DFT results

According to DFT-r2SCAN, GaZrSi2 in I4/mmm, No. 139 has a density of 5.28 g/cm³, an energy above competing phases of 235 meV/atom, a cohesive energy of 4.73 eV/atom and a states at Fermi level of 0.46 per eV per atom.
According to r²SCAN+rVV10, amorphous Sn0.61Al0.23Ge0.16Ox (remark: a learned potential made the glass) has a density of 5.788 g/cm³, a Young's modulus of 132.404 GPa, a mean coordination of the cations of 5.543, a mean bond length of 1.989 Å and a formation energy of -2.021 eV/atom.
At the r²SCAN+rVV10 level, amorphous Ge–Sb–Se (37 at.% Ge, 5 at.% Sb and 58 at.% Se) (remark: a learned potential made the glass) shows a density of 4.62 g/cm³.
At the r²SCAN+rVV10 level, Sn2OF2 in P2_1/m, No. 11 (remark: elastically unstable) shows a density of 5.54 g/cm³. As measured, Sn2OF2 (C2/m) has a density of 5.11 g/cm³ (single crystal, measured density).
According to r²SCAN+U, AlTi2O5 in Cmcm has a density of 3.86 g/cm³ and an energy above competing phases of 37 meV/atom.
According to r²SCAN+U, Ni4VO4(PO4)F2 in Cc has a density of 4.52 g/cm³ and an energy above competing phases of 37 meV/atom.
At the DFT-r2SCAN level, aluminum orthoarsenate (AlAsO4) in I4_1md, No. 109 shows a density of 5.12 g/cm³, an energy above competing phases of 22 meV/atom and a cohesive energy of 5.12 eV/atom. Measurements on AlAsO4 (alarsite, P3121) find a density of 3.32 g/cm³.
According to DFT-r2SCAN, Sr3Fe2Sc2As2O5 in I4/mmm has a density of 5.10 g/cm³ and a cohesive energy of 5.55 eV/atom.